First-principles data

[r2SCAN] Ca2Pt5P2 (space group #123): optical reflectivity R at 450 nm = 52 %, optical reflectivity R at 550 nm = 65 %, optical reflectivity R at 633 nm = 65 %, optical reflectivity R at 650 nm = 65 %
[r2SCAN] Ba2NiPt4Sb3 (space group #115): D(EF) = 0.46 per eV per atom
[r2SCAN + SOC] C6H10CdCl4N2 (space group #14), CB electrons: thermoelectric power at 600 K and a carrier density of 1e+18 cm⁻³ = -601 μV K⁻¹, thermoelectric power at 600 K and a carrier density of 1e+19 cm⁻³ = -403 μV K⁻¹, thermoelectric power at 600 K and a carrier density of 1e+20 cm⁻³ = -208 μV K⁻¹, thermoelectric power at 600 K and a carrier density of 1e+21 cm⁻³ = -42 μV K⁻¹
[r2SCAN] CuScS2 (space group #12): high-frequency relative permittivity = 9.05, phonon contribution to the static permittivity = 7.98, index of refraction = 3.01, birefringence Δn = 0.121, sub-gap reflectivity R = 0.251, optical polarizability = 12.6 Å³ per formula unit
[r2SCAN] HgZnF6 (space group P-1): dip position in the reflection spectrum = 440 nm, reflectivity at the bottom of the spectral dip = 12 %
[r2SCAN+rVV10 with HSE06 band edges] F-43m ZnSe(110) on P-3m1 Ba3MgNb2O9(11-20): Ev(film) - Ev(substrate) = 2.27 eV, Ec(film) - Ec(substrate) = 0.354 eV
[r2SCAN] TiTa4Mo (space group #12) (remark: metallic, and in good metals electrons carry most of the heat): bulk modulus divided by modulus of rigidity = 2.95, longitudinal acoustic velocity = 4.51 km/s, vt = 2.18 km/s, average sound velocity = 2.45 km/s, Debye temperature θD = 282 K, κL,min = 0.74 W m⁻¹ K⁻¹
[DD-r2SCANH] Cs2InI5 (space group #123): computed energy band gap = 2.89 eV
[r2SCAN+rVV10] BaBAsS4 (space group #62), at 300 kelvin: phonon frequency below which 50% of the heat is carried = 37 cm⁻¹, phonon frequency below which 90% of the heat is carried = 100 cm⁻¹
[r2SCAN] Sc2FeRh4AlB2 (space group #127): bulk modulus B0 = 212 GPa
[HSE06] AgAsSe (space group #62): computed energy band gap = 0.05 eV
[r2SCAN] CeHTe (space group P63/mmc): mn* parallel to the (001) plane = 14 m₀, c-axis electron effective mass = 2.9 m₀